Calculated properties

RbLi2Ga2(BO3)3 in P2/c (at 300 kelvin) was studied in r²SCAN, where its 100 × F_cubic/F_harmonic at classical thermal displacements equals 15.
Within rVV10, C3H12AlN in R3m (remark: doubtful) is found to have an electron band mass of 1.76 m_0.
As measured, Mg2SiO4 (forsterite, Pnma) has a size of the birefringence of 0.035 (at 589 nm). As measured, Mg2SiO4 (olivine) has a refractive index of 1.651 (at 589 nm, mean index). Within r²SCAN, magnesium orthosilicate (Mg2SiO4) in I-42d is found to have a mean electronic dielectric constant ε∞ of 2.662, a directionally averaged long-wavelength refractive index of 1.631 and a signed birefringence (nε − nω) of -0.009.
Within r²SCAN, LaPd2Zn3 in P6/mmm is found to have an ε1 at 633 nm of -8.6 and an imaginary part of the dielectric constant at a wavelength of 633 nm of 7.8.